Simulation summary

HISS predicts that Pb4SnSeTe4 [I4mm] has a calculated lowest direct band-gap energy E_dir of 0.644 eV.
r2SCAN+U gives Na2ZnCoF6 [P21/c] an E_above_hull of 1 meV/atom and a mass per unit volume of 4.06 g/cm³.
r²SCAN predicts that AsP2BrO8 [C2/m] has an arsenic electric field gradient (V_zz) of -3.05 ×10²¹ V/m², an As quadrupolar asymmetry parameter η_Q of 0.44, an As quadrupolar coupling magnitude of 22.9 MHz, a highest As NQR frequency of 11.8 MHz, a phosphorus electric field gradient (V_zz) of -3.60 ×10²¹ V/m² and a P quadrupolar asymmetry parameter η_Q of 0.42.
r²SCAN predicts that Rh3Ga [Fm-3m] has a DOS within ~0.2 eV of E_F of 0.822 states/eV per atom, a mean magnitude of the group velocity on the Fermi surface of 1.860 10⁵ m/s, a spin polarisation near the Fermi level of -36.78 % and a max. atomic spin moment m_s of 0.850 μ_B.
r2SCAN+rVV10 predicts that TaNbO5 [Pmc21] has a magnetic moment per atom of 0.00 Bohr magnetons per atom.
r²SCAN gives SrLa2IrO6 [P21/c] a bulk modulus of 137 GPa.
r²SCAN predicts that L10 MnPd (at 600 K) (remark: metallic, and in good metals electrons carry most of the heat; by PBEsol, their part is 61 W/(m K) at 300 K; the lattice part leaves out scattering by electrons, so may be too high) has an a-axis phonon thermal conductivity κ_ph of 6.2 W/m-K, a κ_ph ∥ b of 6.2 W/m-K and a c-axis lattice thermal conductivity of 5.5 W/m-K.
r²SCAN gives CaHfZn2 [P4/mmm] (remark: metallic, and in good metals electrons carry most of the heat) a bulk modulus divided by modulus of rigidity of 1.74, a longitudinal wave velocity of 4.18 km s⁻¹, a transverse speed of sound of 2.38 km s⁻¹, an average acoustic velocity of 2.65 km s⁻¹, a characteristic Debye temperature Θ of 289 K and a theoretical minimum κ_L of 0.67 W/m-K.